| compound | symmetry | system | method | remark | electron effective mass [m_e] |
|---|---|---|---|---|---|
| K$_{2}$TaNbO$_{6}$ | Imm2 | - | GGA-PBEsol | - | 0.42 |
| Rb$_{3}$AsSe$_{4}$ | Pnma | - | r²SCAN+rVV10 | - | 0.82 |
| Na$_{2}$CuSi$_{4}$O$_{10}$ | P$\bar{1}$ | - | r²SCAN | - | 18.00 |
| Li$_{2}$MgTeSe$_{4}$ | Imma | - | r²SCAN | - | 0.23 |
| Mg$_{2}$Hg$_{3}$ZnS$_{6}$ | P3m1 | - | EV93 | - | 0.17 |
| Ga7AlS8 | P3m1 | -1% biaxial strain in the (0001) plane | r²SCAN+D3(BJ) | - | 0.70 |
| SnSi$_{4}$O$_{9}$ | C2 | at 6 gigapascals | MGGAC | doubtful | 1.32 |
| Dy(IO$_{3}$)$_{3}$ | P2$_{1}$/c | - | r²SCAN | - | 2.20 |